Simulation summary

SCAN+rVV10 gives NbSr2O4 (space group I4/mmm) a formation energy per atom of -3.2 eV per atom.